Simulation summary

* C19H14FN3O3 (#2): r²SCAN+rVV10 nearest neighbours (H–N) 1.02 Å, nearest neighbours (C–H) 1.08 Å, nearest neighbours (C–N) 1.16 Å, nearest neighbours (O–N) 1.24 Å, nearest neighbours (C–C) 1.35 Å, nearest neighbours (C–O) 1.35 Å
* La5Sn3O (#193): r²SCAN nearest neighbours (La–O) 2.70 Å, nearest neighbours (La–Sn) 3.27 Å
* Sc4CPS2 (#10): r²SCAN nearest neighbours (Sc–C) 2.36 Å, nearest neighbours (Sc–P) 2.55 Å, nearest neighbours (Sc–S) 2.59 Å
* C6H14Mn2N2O10P2 (P21/c): r²SCAN+rVV10 nearest neighbours (N–H) 1.04 Å, nearest neighbours (H–C) 1.09 Å, nearest neighbours (C–O) 1.25 Å, nearest neighbours (H–P) 1.41 Å, nearest neighbours (P–O) 1.51 Å, nearest neighbours (Mn–O) 2.07 Å
* CuPd2Te2 (#72): r²SCAN nearest neighbours (Cu–Te) 2.67 Å, nearest neighbours (Pd–Te) 2.70 Å
* ZnGe2F6 (C2/c): r²SCAN+rVV10 nearest neighbours (Ge–F) 1.80 Å, nearest neighbours (Zn–F) 1.96 Å
* Na2NpMoO6 (#14): r²SCAN+U nearest neighbours (Mo–O) 1.98 Å, nearest neighbours (Np–O) 2.02 Å, nearest neighbours (Na–O) 2.37 Å
* Tutton salt Tl2Ni(SeO4)2·6H2O: r²SCAN+U nearest neighbours (H–O) 0.98 Å, nearest neighbours (Se–O) 1.64 Å, nearest neighbours (Ni–O) 2.03 Å, nearest neighbours (Tl–O) 2.79 Å
* Ba3In3Al (C2/m): r²SCAN nearest neighbours (In–Al) 2.84 Å, nearest neighbours (In–In) 3.13 Å, nearest neighbours (Ba–Al) 3.59 Å, nearest neighbours (Ba–In) 3.61 Å
* LaZr4Zn5 (#123): r²SCAN nearest neighbours (Zr–Zn) 2.83 Å, nearest neighbours (La–Zn) 3.25 Å
* K2Na3TlI6 (#12): r²SCAN+rVV10 nearest neighbours (Na–I) 3.22 Å, nearest neighbours (K–I) 3.46 Å, nearest neighbours (Tl–I) 3.47 Å
* Cu5Zn4Al (#123): r²SCAN nearest neighbours (Cu–Zn) 2.52 Å, nearest neighbours (Cu–Al) 2.54 Å
* La4CuIn12 (#229): r²SCAN nearest neighbours (Cu–In) 2.72 Å, nearest neighbours (In–In) 3.18 Å, nearest neighbours (La–In) 3.39 Å
* Y8Ge5As (#82): r²SCAN nearest neighbours (Y–Ge) 2.88 Å, nearest neighbours (Y–As) 2.89 Å
* C6H4BF3O2 (#2): r²SCAN+rVV10 nearest neighbours (H–O) 0.98 Å, nearest neighbours (C–H) 1.08 Å, nearest neighbours (C–F) 1.33 Å, nearest neighbours (B–O) 1.36 Å, nearest neighbours (C–C) 1.38 Å
* Ni2IrCu (Pmm2): r²SCAN nearest neighbours (Ni–Cu) 2.51 Å, nearest neighbours (Ni–Ir) 2.54 Å
* ScZrRuRh (F-43m): r²SCAN nearest neighbours (Sc–Rh) 2.80 Å, nearest neighbours (Sc–Ru) 2.80 Å, nearest neighbours (Zr–Ru) 2.80 Å
* Rb2GeBr2Cl4 (I4/mmm): r²SCAN+rVV10 nearest neighbours (Ge–Cl) 2.32 Å, nearest neighbours (Ge–Br) 2.47 Å, nearest neighbours (Rb–Cl) 3.54 Å
* Ta13Mo3 (#38): r²SCAN nearest neighbours (Ta–Mo) 2.75 Å
* Ti4VH10 (I4/m): r²SCAN nearest neighbours (V–H) 1.87 Å, nearest neighbours (Ti–H) 1.90 Å
* PtGeSe4 (#12): r²SCAN+rVV10 nearest neighbours (Pt–Se) 2.50 Å, nearest neighbours (Ge–Se) 2.53 Å
* Rb2AgNp3O12 (#166): r²SCAN nearest neighbours (Np–O) 1.83 Å, nearest neighbours (Ag–O) 2.45 Å, nearest neighbours (Rb–O) 3.06 Å
* RbAuI2 (#166): r²SCAN+rVV10 nearest neighbours (Au–I) 2.55 Å, nearest neighbours (Rb–I) 3.65 Å
* CuCoBr4 (#82): r²SCAN+U+rVV10 nearest neighbours (Cu–Br) 2.39 Å, nearest neighbours (Co–Br) 2.42 Å